PET-OMat-S (machine-learned potential) predicts that delta-Ni2Al3 [P-3m1] has a conventional cell volume of 69.02 Å³ and a number of atoms in the cell of 5.

PET-OMat-S (machine-learned potential) gives CoN2Sr [Cmce] a unit cell volume of 452.0 Å³, a number of atoms in the cell of 32 and a volume per atom of 14.13 Å³.

PBEsol predicts that Si8TaW3 [Cmmm] has a cell volume V of 327.7 Å³, a number of formula units Z of 2 and a volume per atom of 13.66 Å³.

PBEsol predicts that Br2ClHRb4 [P2/m] has a unit-cell volume (8 atoms) of 286.6 Å³.

LDA predicts that AgCuIn2Pt4 [P4/mmm] has a cell volume of 122.5 Å³ and a number of formula units Z of 1.

r2SCAN gives RbPb2BiSe4 [R-3m] a cell volume V (hexagonal axes) of 752.2 Å³ and a number of atoms in the cell of 24.

PET-MAD-S 1.6 (machine-learned potential) predicts that Cu2CdSnSe4 [Pmm2] has a cell volume (8 atoms) of 197.6 Å³.

MACE-MPA-0 (machine-learned potential) gives B4Fe2PtRh [Pm] a cell volume of 74.58 Å³ and a number of atoms in the cell of 8.

MACE-MPA-0 (machine-learned potential) predicts that AlB2-type B2Nb [P6/mmm] has a conventional cell volume (Z = 1) of 28.62 Å³.

r2SCAN predicts that S3Sc8Se2Te5 [P1] has a unit-cell volume of 436.2 Å³, a number of formula units Z of 1 and a volume per atom of 24.23 Å³.

r2SCAN+rVV10 gives pilsenite (Bi4Te3) a cell volume V (hexagonal axes) of 732.2 Å³ and a number of atoms in the cell of 21.

B1WC gives Ge2MgSSe2 [P-3m1] a volume of the unit cell (Z = 1) of 122.4 Å³.

r2SCAN predicts that C3Ga2Hf5 [R-3m] has a cell volume (hexagonal axes) of 464.7 Å³, a number of formula units Z of 3 and a volume per atom of 15.49 Å³.

r2SCAN+rVV10 predicts that BIn2O12P3 [P63/m] has a unit cell volume of 446.4 Å³, a number of atoms in the cell of 36 and a volume per atom of 12.40 Å³.

PET-OMat-S (machine-learned potential) predicts that Al3Cu2Ni2 [R3m] has a unit cell volume (hexagonal axes) of 272.6 Å³ and a number of formula units Z of 3.

PET-MAD-S 1.6 (machine-learned potential) predicts that ScSnZn [Pnma] has a unit cell volume of 240.8 Å³ and a number of formula units Z of 4.